Simulation summary

Crystal  Space group  Functional  Result
TiV2Ta3Ge3  Amm2  DFT (PBEsol)  volume of the conventional unit cell 276.0 Å³; number of atoms in the cell 18; volume per atom 15.34 Å³
orthorhombic Cs2Li2NiPdSe4  Pmm2  PET-OMat-S (machine-learned potential)  volume of the conventional unit cell 305.6 Å³; number of atoms in the cell 10
rhombohedral IrCo3GeSi3  R3  DFT (PBEsol)  volume of the conventional unit cell (hexagonal axes) 278.9 Å³; number of atoms in the cell 24
tetragonal Sc2CoPd  P4/mmm  optB88-vdW  volume of the conventional unit cell (4 atoms) 65.96 Å³
tetragonal Rb2Ba2BiSb  P-4m2  DFT (r2SCAN)  volume of the conventional unit cell (12 atoms) 606.7 Å³; volume per atom 50.56 Å³
zinc-blende Sn0.5Ge0.5  -  GFN1-xTB (tight binding)  volume of the conventional unit cell (8 atoms) 226.2 Å³
tetragonal NbTi2MoN4  P4/mmm  MACE-MPA-0 (machine-learned potential)  volume of the conventional unit cell 80.98 Å³; number of formula units Z 1; volume per atom 10.12 Å³
Ti3GaC2 MAX phase  -  DFT (PBEsol)  volume of the conventional unit cell 146.6 Å³; number of atoms in the cell 12
zinc-blende ZnSe  F-43m  RPBE  volume of the conventional unit cell 197.5 Å³; number of atoms in the cell 8; volume per atom 24.69 Å³
monoclinic ordered Ge1.5Si1.5N4  C2  DFT (LDA)  volume of the conventional unit cell 286.1 Å³; number of atoms in the cell 28
orthorhombic Ti8CN3  C222  PET-OMAD-S (machine-learned potential)  volume of the conventional unit cell (Z = 2) 300.7 Å³
Mg2AlBiO6  R3  MACE-MPA-0 (machine-learned potential)  volume of the conventional unit cell (hexagonal axes) 332.4 Å³; number of atoms in the cell 30
orthorhombic Al3PAs2  Imm2  DFT (PBEsol)  volume of the conventional unit cell 264.8 Å³; number of atoms in the cell 12
hexagonal Zr5PdSb3  P6_3/mcm  DFT (r2SCAN)  volume of the conventional unit cell 381.4 Å³; number of atoms in the cell 18
tetragonal Ta4V4FeCo3  P422  r2SCAN+rVV10  volume of the conventional unit cell 332.6 Å³; number of formula units Z 2
orthorhombic Ag3Sb2  Ibam  DFT (PBEsol)  volume of the conventional unit cell (Z = 4) 426.1 Å³